First-principles data

[DFT-r2SCAN] monoclinic As2 Co1 Hf2 Ir1 (Pm, no. 6): mean Bader effective charge QB of Hf = 1.70 e, mean Bader effective charge QB of Co = -0.72 e, mean Bader effective charge QB of Ir = -1.36 e, mean Bader effective charge QB of As = -0.66 e